First-principles data

- LiLu2CuTe4 (P3m1): r²SCAN unit cell volume (8 atoms) 230.7 Å³, volume per atom 28.84 Å³
- GaIn₅N₆ (P4̄m2, No. 115): r²SCAN unit cell volume 178.6 Å³, number of formula units Z 1
- rhombohedral tungsten disulfide: r2SCAN+rVV10 unit cell volume (hexagonal axes, Z = 3) 163.1 Å³
- Y₂Si (I4/mmm, No. 139): r²SCAN unit cell volume 304.2 Å³, number of atoms in the cell 12